Simulation summary

formula, space group, functional, result
CuAuSe2, No. 12, r²SCAN+rVV10, conventional cell volume (8 atoms) 157.0 Å³
ThIr2Si2, No. 129, SevenNet-0 (machine-learned potential), volume of the unit cell (10 atoms) 175.6 Å³
HfMn6Ga2Ge4, No. 191, PBE, cell volume 184.1 Å³; number of formula units Z 1
SiC, P-6m2, GFN1-xTB (tight binding), cell volume (Z = 4) 91.83 Å³
TiTaZn2, P4mm, r2SCAN, unit-cell volume 62.80 Å³; number of atoms in the cell 4; volume per atom 15.70 Å³
Y5ScAs3Te3, No. 8, MACE-MPA-0 (machine-learned potential), unit-cell volume (24 atoms) 633.5 Å³; volume per atom 26.39 Å³
NaSrGaO3, No. 9, r2SCAN, cell volume V 372.5 Å³; number of atoms in the cell 24
WMoS2Se2, Pm, PBE+D3(BJ), unit cell volume 222.6 Å³; number of formula units Z 2
La2(CN2)3, No. 12, r2SCAN, unit-cell volume 329.8 Å³; number of atoms in the cell 22; volume per atom 14.99 Å³
Ti3Pt4, No. 139, MEAM (force field), unit-cell volume 220.8 Å³; number of atoms in the cell 14
ZrNbTc, I4mm, r2SCAN, unit cell volume (Z = 2) 107.6 Å³; volume per atom 17.93 Å³
Y2PtO5, No. 12, r2SCAN, unit cell volume (Z = 4) 416.3 Å³